Calculated properties

We ran DFT (PBE) on TaMo₂N₃ (space group Pmn2₁, No. 31) and found that its magnetic moment is 0.00 μB/formula unit. When triclinic CuWO4 (space group P-1) is calculated with DFT (PBEsol) (remark: other calculations of this phase find no net moment), the magnetic moment is 0.97 μB/formula unit. We ran DFT (r2SCAN) on ScFeC (space group C2/m) and found that its magnetic moment is 0.00 μB/formula unit. When K₂BaO (space group P4/nmm, No. 129) is calculated with DFT (r2SCAN), the magnetic moment is 0.00 μB/formula unit. When NbMn₆Al₆Si₈ (space group I4mm, No. 107) is calculated with DFT (r2SCAN) (remark: the magnetic order is undecided), the magnetic moment is 1.02 μB/formula unit. We ran r2SCAN+rVV10 on Ni2MnSe3 (space group Pmmn) and found that its magnetic moment is 0.00 μB/formula unit. We ran revPBE on Li₂Cr₃NbO₈ (space group R3̄m, No. 166) (remark: not the ground state) and found that its magnetic moment is 8.99 μB/formula unit. When Ba₂Al₇Si (space group P4mm, No. 99) is calculated with DFT (r2SCAN), the magnetic moment is 0.00 μB/formula unit. When NaPt₃Ga₂ (space group P6/mmm, No. 191) is calculated with DFT (r2SCAN), the magnetic moment is 0.00 μB/formula unit. When thorium nitride iodide (space group P3̄m1, No. 164) is calculated with r2SCAN+rVV10, the magnetic moment is 0.00 μB/formula unit. When TiMnCoGa (space group F4̄3m, No. 216) is calculated with AM05, the magnetic moment is 0.94 μB/formula unit. When Mn₆Ni₂CN (space group P4/mmm, No. 123) is calculated with revPBE (remark: another spin order may be lower), the magnetic moment is 17.51 μB/formula unit. We ran DFT (r2SCAN) on CsDySiS₄ (space group P2₁2₁2₁, No. 19) (remark: 4f moments left out) and found that its magnetic moment is 0.00 μB/formula unit. When Co₅Mo₃ (space group P4/mmm, No. 123) is calculated with LAK (remark: not the ground state), the magnetic moment is 8.24 μB/formula unit. We ran DFT (r2SCAN) on LiHf2N3 (space group Cmcm) and found that its magnetic moment is 0.00 μB/formula unit. When KSrSF (space group P4/mmm) is calculated with optB86b-vdW, the magnetic moment is 0.00 μB/formula unit. When Gd₂O₂(SO₄) (space group C2/c, No. 15) is calculated with DFT (r2SCAN), the magnetic moment is 0.00 μB/formula unit. When Li₃Fe₄NiO₈ (space group C2/m, No. 12) is calculated with DFT (r2SCAN), the magnetic moment is 6.99 μB/formula unit. When Ca2MnSnO6 (space group P21/c) is calculated with r2SCAN+U, the magnetic moment is 3.0 μB/formula unit. When PtNiCo₃ (space group P3m1, No. 156) is calculated with DFT (PBEsol) (remark: another spin order may be lower), the magnetic moment is 6.32 μB/formula unit. When ThUTe₂ (space group P4/mmm, No. 123) is calculated with DFT (PBE), the magnetic moment is 0.00 μB/formula unit. We ran DFT (r2SCAN) on Y₆MgPd₂ (space group Immm, No. 71) and found that its magnetic moment is 0.31 μB/formula unit. We ran DFT (r2SCAN) on LiScGeO4 (space group P4122) and found that its magnetic moment is 0.00 μB/formula unit. When Ba2La2NiTe2O12 (space group R-3) is calculated with r2SCAN+U, the magnetic moment is 0.00 μB/formula unit. When ScCu4Ga (space group Cmmm) is calculated with DFT (r2SCAN), the magnetic moment is 0.00 μB/formula unit. When Mo2O3 (space group R-3c) is calculated with r2SCAN+U, the magnetic moment is 0.00 μB/formula unit. We ran DFT (r2SCAN) on Ti₉Nb₄Al₁₁ (space group Cmmm, No. 65) and found that its magnetic moment is 2.19 μB/formula unit. We ran DFT (r2SCAN) on CoSc₂RhTe₂ (space group P4̄m2, No. 115) and found that its magnetic moment is 0.00 μB/formula unit. When Sr₂YPtO₆ (space group Fm3̄m, No. 225) is calculated with DFT (r2SCAN), the magnetic moment is 1.0 μB/formula unit. We ran r2SCAN+rVV10 on cristobalite-type BAsO4 (space group I-4) and found that its magnetic moment is 0.00 μB/formula unit. When Sr₂LaSbO₆ (space group P2₁/c, No. 14) is calculated with DFT (r2SCAN), the magnetic moment is 0.00 μB/formula unit. When Rb₃Se₅ (space group P1, No. 1) is calculated with DFT (r2SCAN), the magnetic moment is 0.00 μB/formula unit.